First-principles data

When amorphous Si83Mg17 oxynitride with 67% N is calculated with r²SCAN with HSE06's shift (remark: a learned potential made the glass), the calculated Tauc gap is 4.650 eV and the RI at 633 nm is 1.886.